Calculated properties

We ran hybrid DFT (HSE06) on bismuth palladium fluoride (BiPdF6) (No. 225) and found that its theoretical bandgap Eg for a single spin orientation is 2.88 eV.
When strontium lanthanum manganese oxide (SrLa2Mn3O9) (No. 164) is calculated with hybrid DFT (HSE06), the theoretical bandgap Eg for a single spin orientation is 4.30 eV.
We ran hybrid DFT (HSE06) on UHSe (No. 187) and found that its theoretical bandgap Eg for a single spin orientation is 3.00 eV.
When Ra4Nb3VO12 (Im-3m) is calculated with hybrid DFT (HSE06), the theoretical bandgap Eg for a single spin orientation is 1.56 eV.